DFT results

With r2SCAN, we obtain for S2 Sc1 Ta1 (space group P-6m2, #187) a computed bandgap of 0.00 eV. With r2SCAN, we obtain for Mg7Ag (space group Im-3m) a mass per unit volume of 2.74 g/cm^3, a formation energy with respect to competing phases of 60 meV atom⁻¹, a cohesive energy of the solid of 1.86 eV per atom and a DOS at the Fermi level of 0.35 per eV per atom. Calculations on F3 N2 Os1 (space group C2/c, #15) with r2SCAN yield a magnetic moment of 0.00 μB per atom. Calculations on ordered Ge0.25Si0.75 (space group Fmm2, #42) (uniaxial strain ε = -1% along [100]) with HSE06 yield a computed minimum vertical band gap of 1.101 eV.